First-principles data

K2(SH)(SeH) in Pm was studied in r2SCAN meta-GGA, where its cell volume V (6 atoms) equals 147.1 Å³ and its volume per atom equals 24.51 Å³.
Zr3ZnN4 in I4/mmm, tetragonal was studied in DFT (PBEsol), where its cell volume (Z = 2) equals 183.5 Å³ and its volume per atom equals 11.47 Å³.
Within r2SCAN meta-GGA, In4La5Sr in P4/mmm, tetragonal is found to have a volume of the unit cell of 347.3 Å³, a number of atoms in the cell of 10 and a volume per atom of 34.73 Å³.
Within r2SCAN meta-GGA, Sn2Ga3Ba3SbO14 in P321, trigonal is found to have a conventional cell volume of 354.7 Å³ and a number of formula units Z of 1.
Within rev-vdW-DF2, Cu6ZnCdSn4O12 in I4mm is found to have a unit-cell volume of 696.7 Å³ and a number of atoms in the cell of 48.
CaMnB2O6 in R-3c, rhombohedral was studied in r2SCAN meta-GGA, where its unit cell volume (hexagonal axes) equals 603.6 Å³, its number of atoms in the cell equals 60 and its volume per atom equals 10.06 Å³.
Within r2SCAN meta-GGA, CoHoGe in Pnma, orthorhombic is found to have a volume of the unit cell (12 atoms) of 208.1 Å³ and a volume per atom of 17.34 Å³.
Ga6N3P2As in P3m1, trigonal was studied in r2SCAN meta-GGA, where its volume of the unit cell (Z = 1) equals 191.5 Å³.
Sr2B2O5 in Immm, orthorhombic was studied in DFT (PBEsol), where its unit-cell volume equals 281.1 Å³ and its number of formula units Z equals 2.
Within r2SCAN+rVV10, RhAsS in Pmn2_1, orthorhombic is found to have a volume of the unit cell of 100.1 Å³, a number of atoms in the cell of 6 and a volume per atom of 16.68 Å³.
Within DFT (PBEsol), V2SnCGe2 in I-4m2, tetragonal is found to have a unit cell volume (Z = 2) of 209.1 Å³ and a volume per atom of 17.43 Å³.
Within HSE06 hybrid DFT, palmierite-type V2Sr3O8 is found to have a volume of the conventional unit cell (hexagonal axes) of 553.1 Å³, a number of formula units Z of 3 and a volume per atom of 14.18 Å³.